DFT results

Crystal	Symmetry	Theory	Remark	Maximum eigenvalue of the hole effective-mass tensor [m0]
Li2GeSiO2N2	Pmn21	a calculation of effective masses (r2SCAN on HSE06's structure, without spin-orbit coupling)	or more	50